When TiCoGa4Ge (P4/mmm) is calculated with BEEF-vdW, the magnetic moment is 0.00 μB per formula unit.
We ran r2SCAN+U on tetragonal Co<sub>2</sub>ReO<sub>6</sub> (P4<sub>2</sub>nm) and found that its magnetic moment is 0.00 μB per formula unit.